formula  space group  system  functional  theoretical band gap [eV]  experimental value
Ba₂LaN₂H  P3̄m1, #164  -  HSE06  1.61  -
NaRhF₆ (sodium rhodium fluoride)  R3̄, #148  -  HSE06  2.04  -
PtTe2  -  sheet, +0.75% uniaxial strain along a shortest lattice vector  GGA-PBEsol  0.69  -
HfVO4  I-4m2  on the lattice of TiVO4  r²SCAN  0.00  -
AuCu3-type YIn3  Pm-3m  +1% biaxial strain in the (001) plane  r²SCAN  0.00  unstrained YIn3 (L1_2, Pm-3m): band gap = 0 eV (a metal, no gap)
Y₂IrNi intermetallic  Fm3̄m, #225  -  r²SCAN  0.00  -
GaBPSb  P3m1  +2% biaxial strain in the (0001) plane  GLLB-SC  0.93  -
BPSe₃  P2₁3, #198  -  HSE06  2.98  -
LiAsF6  R-3  -  GW (G₀W₀@PBEsol)  10.29  -
NaNbO₂ (sodium niobium oxide)  P6₃/mmc, #194  -  HSE06  2.27  -
Ti₃CN₂  I4/mmm, #139  in the unit cell of Zr₃CN₂  optB88-vdW  0.00  -
CsNbOF₄  P4, #75  -  HSE06  6.46  -